Calculated properties

When RuCr<sub>4</sub>W [#216] is calculated with r²SCAN, the DOS at E<sub>F</sub> with SOC is 0.79 per eV per atom and the atomization energy per atom with SOC is 4.33 eV per atom.
When PtCr<sub>3</sub>V<sub>4</sub> [#123] is calculated with r²SCAN, the DOS at E<sub>F</sub> with SOC is 0.64 per eV per atom and the atomization energy per atom with SOC is 4.46 eV per atom.
When Ga<sub>2</sub>Pt<sub>4</sub>HfSc [#187] is calculated with r²SCAN, the DOS at E<sub>F</sub> with SOC is 0.46 per eV per atom.
When GaPtRuFe [#216] is calculated with r²SCAN, the DOS at E<sub>F</sub> with SOC is 0.38 per eV per atom.
We ran r²SCAN on Ca2Pt4GaGe3 [P-4m2] and found that its DOS at E<sub>F</sub> with SOC is 0.53 per eV per atom.
We ran r²SCAN on Au<sub>3</sub>RuY<sub>4</sub> [#123] and found that its DOS at E<sub>F</sub> with SOC is 0.57 per eV per atom.
We ran r²SCAN on Sn<sub>4</sub>RuSc [#140] and found that its DOS at E<sub>F</sub> with SOC is 0.47 per eV per atom.
We ran r²SCAN on Pd2Pt3Au [C2/m] and found that its DOS at E<sub>F</sub> with SOC is 1.41 per eV per atom.